{"compound": "orthorhombic Li1 N1 O1 Si1", "space_group": "Iba2, #45", "method": "r²SCAN", "volume [Å^3/atom]": 10.1}